r2SCAN+U gives Rb2U3PuO12 (space group R-3m, No. 166) a formation energy relative to the convex hull of 72 meV/atom and a ρ of 6.17 g/cm^3.

r²SCAN gives ErS2 (space group P21/c, No. 14) (remark: 4f levels left out) a formation energy relative to the convex hull of 29 meV/atom and a ρ of 6.55 g/cm^3.

r²SCAN predicts that Li4Y3SbS8 (space group R-3m, No. 166) has a formation energy relative to the convex hull of 14 meV/atom, a cohesive energy of 4.58 eV atom⁻¹, a ρ of 3.41 g/cm^3 and a ΔE_f with SOC of -1.772 eV atom⁻¹.

r2SCAN+U gives Yb2Mn2O7 (space group Fd-3m, No. 227) a formation energy relative to the convex hull of 0.0 meV/atom, a ρ of 7.96 g/cm^3 and a ΔE_f with SOC of -2.746 eV atom⁻¹.

r²SCAN predicts that Ca5Cu2N4 (space group P4/ncc, No. 130) has a formation energy relative to the convex hull of 0.0 meV/atom, a cohesive energy of 4.19 eV atom⁻¹ and a ρ of 3.26 g/cm^3.

r2SCAN+rVV10 predicts that ordered Ca3Sb0.5As1.5 (space group Cmc21, No. 36) has a formation energy relative to the convex hull of 86 meV/atom, a cohesive energy of 3.78 eV atom⁻¹, a ρ of 3.20 g/cm^3 and a ΔE_f with SOC of -1.257 eV atom⁻¹.

r²SCAN gives Tl2Cd2(SO4)3 (space group P212121, No. 19) a formation energy relative to the convex hull of 0.0 meV/atom, a cohesive energy of 4.08 eV atom⁻¹, a ρ of 5.47 g/cm^3 and a ΔE_f with SOC of -1.465 eV atom⁻¹.

r2SCAN+rVV10 gives C10H22Br2N4O2 (space group P-1) a formation energy relative to the convex hull of 116 meV/atom, a cohesive energy of 4.24 eV atom⁻¹ and a ρ of 1.85 g/cm^3.